Calculations on SbTe2 in Cmce with r2SCAN+rVV10 yield an Im ε_inter at ħω = 0.5 eV of 36, an Im ε_inter at ħω = 0.75 eV of 23, an Im ε_inter at ħω = 1 eV of 18, an Im ε_inter at ħω = 1.25 eV of 20, an Im ε_inter at ħω = 1.5 eV of 28 and an Im ε_inter at ħω = 2 eV of 25.

Calculations on the 121Sb Mössbauer parameters of CaK2PbSb2 in Ibam with r2SCAN+rVV10 yield an antimony isomer shift referenced to InSb of 0.24 mm/s, a nuclear quadrupole coupling constant of antimony of 8.05 mm/s, a Sb-site Vzz of 18.4 ×10²¹ V/m² and a quadrupole asymmetry parameter for antimony of 0.98.